First-principles data

compound, space group, method, result
Gd₂O₃, #194, PBEsol, unit cell volume 156.5 Å³; number of atoms in the cell 10
Ga2Pt, P4/mmm, LDA, cell volume (Z = 1) 52.14 Å³
GeSi₃C₆, #8, r2SCAN+SOC, cell volume 195.4 Å³; number of formula units Z 2
MgRh₂Bi₄, #166, PBEsol, unit cell volume (hexagonal axes) 503.0 Å³; number of atoms in the cell 21